Calculated properties

[WC] CdGeCl6, two-dimensional crystal: calculated smallest direct gap = 2.651 eV
[DFT-HSE06] CaNbO2N (Pmc21): volume = 12 Å³ per atom
[G0W0@r²SCAN] SrHg(SCN)4 (I222), start: r²SCAN: least direct gap by G0W0 from r2SCAN = 4.33 eV, excess of the least direct gap over the band gap by G0W0 from r2SCAN = 0.12 eV
[DFT-HSE06] ordered Si0.5Ge0.5 (P-6m2), under biaxial strain of -1.2% in the (10-10) plane: calculated smallest direct gap = 1.014 eV
[DFT-r2SCAN] TiTaRhAl (P4mm) (remark: without LO-TO splitting): highest zone-center phonon = 307 cm⁻¹
[r²SCAN+rVV10] LiVMoO6 (R3): density = 4.28 g/cm³, energy above competing phases = 34 meV/atom, cohesive energy = 5.62 eV/atom
[r²SCAN+rVV10] LiAs3O4Br2 (Pc): formation energy = -1.3 eV per atom
[DFT-PBE] TmIr2PtB (P4/mmm): bulk modulus = 212 GPa
[DFT-HSE06] RbBaBi (Pnma): calculated band gap = 1.1 eV
[DFT-r2SCAN] LaNi3N (Pm-3m): calculated band gap = 0.0 eV
[SevenNet-0 (machine-learned potential)] ordered W0.6Mo0.4Si2 (C2/m), uniaxial strain ∥ [010]: +1%: energy relative to the unstrained cell = 0.673 meV/atom, uniaxial stress, positive in tension = 1.547 GPa
[r²SCAN+U] Li3Ni3OF7 (R3m): magnetic moment = 0.0 μB per atom
[DFT-r2SCAN] Bi2BrCl (Cm): frequency of ²⁰⁹Bi's highest NQR line = 291.9 MHz
[r²SCAN, of the electrons alone, at long wavelengths] KGaGe (P63/mmc): birefringence = 2.534, refractive index = 4.118
[r²SCAN+rVV10] ordered CsSn0.5Ge0.5I3 (Amm2): density = 4.54 g/cm³, energy above competing phases = 20 meV/atom, cohesive energy = 2.76 eV/atom
[GW (G0W0@PBEsol)] B2NP (Amm2), uniaxial strain ∥ [100]: -1.5%: calculated band gap = 1.0 eV
[DFT-r2SCAN] LaNi2Rh3H6 (P3m1): volume = 9 Å³ per atom
[r²SCAN+U] K2NiF5 (P4/mmm): formation energy = -2.6 eV per atom
[DFT-r2SCAN] Ti3AlC (Pm-3m): volume = 14 Å³ per atom
[r²SCAN+rVV10] Cs2LiAgPo2 (Pmma): bulk modulus = 20 GPa
[PBE+D3(BJ)] PbSnO2 (P4/nmm), two-dimensional crystal, 2L: cleavage energy = 0.5 J/m²
[DFT-r2SCAN] Th2CO2 (P-3m1): bulk modulus = 174 GPa
[r²SCAN+U] PbMnSi2O6 (C2/c): volume = 12 Å³ per atom
[PET-OMAD-S (machine-learned potential)] epsilon-hafnium(II) hydride: shear modulus (Hill average) = 30.73 GPa, Young's modulus (Hill average) = 86.47 GPa, elastic constant C11 = 216.2 GPa, elastic constant C12 = 135.6 GPa, elastic constant C13 = 133.5 GPa, elastic constant C33 = 169.9 GPa